formula & symmetry & method & average volume per atom [Å^3/atom] \\
\hline
MoO$_{12}$Pr$_6$ & R$\bar{3}$, no. 148 & r²SCAN & 15.6 \\